Simulation summary

Q: What does PET-OMat-S (machine-learned potential) give for NaBiSe2 (P4/mmm, no. 123)?
A: The unit-cell volume is 105.7 Å³, the number of formula units Z is 1 and the volume per atom is 26.42 Å³.

Task: estimate the PET-OMat-S (machine-learned potential) result for Hf3Ta3ZrV2 (R3, no. 146).
Answer: unit-cell volume (hexagonal axes, 27 atoms) 515.9 Å³

Task: estimate the r2SCAN result for In5AlAs6 (Pmm2, no. 25).
Answer: unit-cell volume 329.4 Å³ and number of formula units Z 1

Q: What does r2SCAN give for Zr2AlN (R-3m)?
A: The unit-cell volume (hexagonal axes, Z = 3) is 196.9 Å³.

Q: What does r²SCAN+D4 give for Bi2HgO4 (C2/m, no. 12)?
A: The unit-cell volume (14 atoms) is 240.7 Å³ and the volume per atom is 17.19 Å³.

Task: estimate the PBEsol result for IrCo2PdGa4 (C2, no. 5).
Answer: unit-cell volume 619.3 Å³ and number of atoms in the cell 48

Task: estimate the r2SCAN result for BaInSnH (P3m1, no. 156).
Answer: unit-cell volume (Z = 1) 107.5 Å³

Q: What does rigid-ion Morse (force field) give for SnGeO4 (P21/c, no. 14)?
A: The unit-cell volume is 127.4 Å³ and the number of formula units Z is 2.

Task: estimate the PBE+D3(BJ) result for GaAlP2 (R3m, no. 160).
Answer: unit-cell volume (hexagonal axes) 242.6 Å³ and number of formula units Z 3

Q: What does EAM (force field) give for CoCu (R-3m)?
A: The unit-cell volume (hexagonal axes, 6 atoms) is 68.64 Å³.

Q: What does HSE06 give for Sb2CuCS2 (P3m1, no. 156)?
A: The unit-cell volume (Z = 1) is 113.9 Å³.

Q: What does WC give for TaRhRuCu (F-43m)?
A: The unit-cell volume is 226.1 Å³ and the number of atoms in the cell is 16.

Task: estimate the r2SCAN result for Sn3HgSeTe3 (Amm2, no. 38).
Answer: unit-cell volume (16 atoms) 504.5 Å³ and volume per atom 31.53 Å³

Task: estimate the non-SCC DFTB (tight binding) result for beta-cristobalite silicon dioxide (I-42d, no. 122).
Answer: unit-cell volume 169.0 Å³, number of formula units Z 4 and volume per atom 14.08 Å³

Q: What does r2SCAN give for MoP (P63/mmc)?
A: The unit-cell volume is 115.5 Å³ and the number of atoms in the cell is 8.

Q: What does r2SCAN give for Mg3In5 (I4/mmm, no. 139)?
A: The unit-cell volume (Z = 2) is 376.5 Å³.